Computed values

* YBiO4 (space group P2/c), neutral Bi vacancy, Bi-rich: r2SCAN formation energy before relaxation 11.00 eV, net moment change 1 μ_B
* ordered Cd0.5Zn0.5O (space group P-4m2): r2SCAN K_0 127 GPa
* BaMoN2O (space group C2221), negative charge carriers (e⁻): r2SCAN + SOC (remark: The undoped crystal's own electrons and holes change the coefficient by 10 μV/K or more up to 10¹⁸ per cm³ at 900 K, and the second set's often at heavier doping and lower temperature too. Those values hang on the gap, and on giving electrons and holes the same relaxation time. r2SCAN usually makes a gap too narrow. HSE06 gives these bands a gap of 1.85 eV) Seebeck coefficient S at room temperature and doping concentration 1e+18 cm⁻³ -526 uV/K, Seebeck coefficient S at room temperature and doping concentration 1e+19 cm⁻³ -329 uV/K, Seebeck coefficient S at room temperature and doping concentration 1e+20 cm⁻³ -145 uV/K, Seebeck coefficient S at room temperature and doping concentration 1e+21 cm⁻³ -39 uV/K
* ordered Ga0.75Al0.25P0.5As0.5 (space group Fmm2), shear strain of +3.6% between the [010] and [001] directions: PBEsol wavenumber of the lowest-lying optical phonon at the Brillouin zone centre (negative if imaginary) 88.35 cm^-1
* Si1−xGex (x = 0.5625)/Si1−xGex (x = 0.375) heterostructure (substrate: Si(001)): HSE06 + SOC electron barrier from Si0.4375Ge0.5625 into Si0.625Ge0.375 -0.073 eV, hole barrier from Si0.4375Ge0.5625 into Si0.625Ge0.375 0.196 eV, theoretical E_g(Si0.4375Ge0.5625) 0.733 eV, theoretical E_g(Si0.625Ge0.375) 0.856 eV
* LiMgPd4Sn2 (space group R-3m): r2SCAN R(450 nm) 22 %, R(550 nm) 51 %, R(633 nm) 76 %, R(650 nm) 80 %
* Mg2S4Sn (space group Pnma), (100) surface: r2SCAN surface ionization energy 6.82 eV
* Bi2Pd5Sb2 (space group C2/m): r2SCAN average volume of palladium atoms by Bader partitioning 18.5 Å^3, average volume of bismuth atoms by Bader partitioning 23.3 Å^3, average volume of antimony atoms by Bader partitioning 19.8 Å^3
* ZnxCu1−xWO4 (x = 0.125) (space group P2/c), randomly mixed alloy: HSE06 (remark: The cell didn't keep the structure that is given, since it was strained by 7%, so its values are those of a distorted form) theoretical band gap E_g 3.30 eV
* MnPt6Zn5 (space group Cmmm), (010) surface, 6.0 Å film: r2SCAN (remark: not the ground state) surface energy γ 1.72 J/m²
* InP3Si (space group Pnma): r2SCAN + SOC (remark: The undoped crystal's own electrons and holes change the coefficient by 10 μV/K or more up to 10¹⁸ per cm³ at 300 K, up to 10¹⁹ at 600 K and up to 10²⁰ at 900 K, and the second set's often at heavier doping and lower temperature too. Those values, of which some even have their sign reversed, hang on the gap, and on giving electrons and holes the same relaxation time. r2SCAN usually makes a gap too narrow. HSE06 gives these bands a gap of 0.50 eV) σ_cc/τ at zero doping and T = 300 K 0.075 ×10¹⁸ per Ω m s, σ_cc/τ at zero doping and T = 600 K 1.1 ×10¹⁸ per Ω m s, σ_cc/τ at zero doping and T = 900 K 3.5 ×10¹⁸ per Ω m s
* La2O12S3 (space group C2/c), (20-1) surface, terminated by a half layer of O, with O, La, O, O, S, O, SO2, O, S, O, O, La, O, 2 O and O beneath, from the bulk band edges: HSE06 E_vac − E_CBM 1.54 eV
* BeCs2S2 (space group P21/c): r2SCAN+rVV10 average volume per atom 32.0 Å3/atom
* NaP15 (space group P-1), (1-10) surface, ending in half a plane of Na over P, from the bulk band edges: HSE06 surface ionization energy 5.19 eV
* Cmc21 ZrGeTe4 (010)/Fd-3m germanium (110) interface: r2SCAN+rVV10 work per unit area to separate the interface into two free surfaces 0.621 J/m², shortest film–substrate distance 2.74 Å, interface dipole -0.333 eV
* La2Ni4PtSb3 (space group P-4m2): r2SCAN unscreened free-carrier plasma energy ħω_p 3.27 eV, unscreened plasma energy (minimum over polarisation directions) 2.34 eV, lowest plasmon energy 13.76 eV, −Re(ε)/Im(ε) at a wavelength of 633 nm 0.01, fraction of incident sunlight absorbed by an opaque specimen 48 %, luminous transmittance T_lum for a 10 nm thin film 33 %